At the r2SCAN level, a neutral vacant P site in LaP₅O₁₄ (P2₁/c, No. 14) (site 4e at 0.49 0.0 0.82, P-rich) shows an energy of formation with atoms fixed at their unrelaxed positions of 15.73 eV.